Formula; Symmetry; Case; Functional; Remark; Result
LiPd₂; Fd3̄m, No. 227; -; DFT-LDA; -; calculated band gap 0.00 eV
Mg2MnWO6; R3; at 300 K; r2SCAN+U; -; "100 × F_cubic/F_harmonic at classical thermal displacements 16; percentage of the inverse lifetime of heat-carrying phonons due to four-phonon collisions 5; percentage of lattice thermal conductivity from wave-like tunnelling 5"
Sc₆RhAs₂; P6̄2m, No. 189; -; r²SCAN; -; "mean atoms-in-molecules (AIM) charge on Sc 1.32 e; mean atoms-in-molecules (AIM) charge on Rh -3.51 e; mean atoms-in-molecules (AIM) charge on As -2.21 e"
V₄Ni; C2/m, No. 12; -; r²SCAN; -; minimum optical phonon frequency ω_min at the Γ point (imaginary modes negative) 132.3 1/cm
K4BeP2; R-3m; at 300 K; r2SCAN+rVV10; -; "phonon thermal conductivity along the a axis 1.8 W m-1 K-1; b-axis lattice thermal conductivity 1.8 W m-1 K-1; lattice thermal conductivity κ_l in the c direction 1.5 W m-1 K-1"
CsRbAlF6; P3m1; -; r²SCAN; -; "mean atoms-in-molecules (AIM) charge on Cs 0.94 e; mean atoms-in-molecules (AIM) charge on Rb 0.93 e; mean atoms-in-molecules (AIM) charge on Al 2.63 e; mean atoms-in-molecules (AIM) charge on F -0.75 e"
Fe₇Al; C2/m, No. 12; -; r²SCAN; -; "density 7.31 g/cm3; formation energy with respect to competing phases -1 meV/atom; cohesive energy (E_coh) 4.64 eV per atom; N(E_F) 0.45 per eV per atom"
LuSc5IrO12; P1; -; r2SCAN+D3(BJ); -; V/N 11.5 Å3/atom
TiC(100)/single-layer BiOI; -; -; r2SCAN+rVV10 with HSE06 band edges; this method failed a lab check: a barrier's change between two contacts, against spectra; "φ_Bn -0.175 eV; φ_Bp 2.23 eV"
La₃Pd₆Zn₂Al; P3̄m1, No. 164; (101̄0) face, film thickness 9.8 Å; HSE; doubtful: it includes the strain energy of another functional's geometry; specific surface energy 1.06 J/m^2
CuTiTe₂; P2₁/m, No. 11; -; r2SCAN+SOC; -; magnetic polarization J (spin only) 0.13 T
Si₃N₄(101̄0) [P31c] covered by NaCl(100) [Fm3̄m], fit 2; -; -; r2SCAN+rVV10; -; "work of separation 0.966 J/m^2; minimum atom–atom distance between film and substrate 2.10 Å; interfacial dipole shift -0.756 eV"
As₂Te₃ (diarsenic tritelluride); R3c, No. 161; -; r2SCAN+D4; -; net magnetization 0.00 μ_B/atom
Cs₂Ag₂HfTe₄; C222, No. 21; -; r2SCAN+SOC; -; "valence-band spin-splitting energy 11 meV; VB spin-splitting coefficient α 0.17 eV Å; spin splitting Δ_CB 0.00 meV; conduction-band spin-splitting constant α 0.19 eV Å"
MgV2O5; Cmcm; +2.4% uniaxial strain along [001]; HSE12; -; net magnetization 0.25 μ_B/atom
TiFeRhGa; F4̄3m, No. 216; temperature: 300 K; r²SCAN; -; "median heat-carrier MFP 30 nm; median speed of heat-carrying phonons 2.8 km/s; median lifetime of the phonons responsible for heat conduction 13 ps"
SrCaAu₄Sn₂; R3̄m, No. 166; -; HSE; -; calculated band gap 0.00 eV
NbB(111) [Cmcm] covered by IrSi(011) [Pnma]; -; -; r2SCAN+rVV10; -; "work of separation 3.88 J/m^2; minimum atom–atom distance between film and substrate 2.08 Å; CPD 0.63 eV"
Tb(HCO2)3; R3m; (11-20) surface, ending in O over H, C and O, from the bulk band edges; HSE; 4f levels left out; CBM depth below vacuum 1.63 eV
Chevrel-phase KMo₆S₈; -; -; r²SCAN; -; "absolute value of the nuclear quadrupole coupling constant of molybdenum 1.17 MHz; max. NQR freq. (Mo) 0.335 MHz"
Mg3Se2S; Cc; self-trapped electron; r2SCAN+rVV10; no self-trapped carrier was found; polaron stabilization energy 0.00 eV
BeZn₂STe₂; P6₃mc, No. 186; -; HSE; -; "calculated direct band gap 1.460 eV; direction-averaged hole mass m_h (harmonic mean) 0.319 m_0"
LaMnNi4; Cmmm; -; r²SCAN; -; net magnetization 0.82 μ_B/atom
BaSrZnTe₃; Pnma, No. 62; -; r2SCAN+rVV10; -; "E_hull 41 meV/atom; cohesive energy (E_coh) 3.75 eV per atom; density 5.46 g/cm3; DFT+SOC formation energy -1.514 eV per atom"
BiMnWO₆; Cc, No. 9; -; r2SCAN+U; -; "Curie point temperature 6.1 K; mean-field estimate of the ordering temperature 11 K; θ_CW 11 K; magnon bandwidth 3.1 meV; spin stiffness D 4.1 meV Å²; exchange stiffness constant 0.06 pJ/m"
Fddd Ag2SeO4(001) on Fddd Ag2SO4(001); -; -; r2SCAN+rVV10; -; "work of separation 0.909 J/m^2; minimum atom–atom distance between film and substrate 2.38 Å; interfacial dipole shift 0.231 eV"
FeMoO₄Cl; P4/nmm, No. 129; -; r2SCAN+rVV10; -; net magnetization 0.00 μ_B/atom
CuAgZnSiSe4; I-4; -; PET-MAD-S 1.6+D3(BJ) (machine-learned potential); -; minimum optical phonon frequency ω_min at the Γ point (imaginary modes negative) 45.56 1/cm
C₆H₁₈I₆N₂Pb; P2₁/c, No. 14; -; r2SCAN shifted to the HSE06 gap+SOC; -; "zero-frequency electronic refractive index 2.04; ε_inf 4.15; real refractive index (589 nm) 2.24; Δn(λ → ∞) 0.122; birefringence at 589 nm 0.121; direct optical absorption onset E_onset at 1 μm⁻¹ 2.04 eV"
Ba₃YBi₂O₉; P3̄m1, No. 164; -; r²SCAN; -; "T_lum (film thickness 10 nm) 83 %; width of the hyperbolic region 0.53 eV; mean interband ε″ (800–2500 nm) 0.12"
Rb₂NaMnF₆; I4/mmm, No. 139; (100) face, film thickness 8.8 Å; HSE; -; net magnetization 0.40 μ_B/atom
Y2AgAu3Al4; P-4m2; -; r²SCAN; metallic, and in good metals electrons carry most of the heat; "κ_e (Wiedemann–Franz, 300 K) 44 W m-1 K-1; K/G 2.72; longitudinal sound velocity 4.40 km/s; speed of sound (transverse waves) 2.18 km/s; mean acoustic wave velocity 2.45 km/s; T_D 271 K; minimum lattice thermal conductivity 0.67 W m-1 K-1"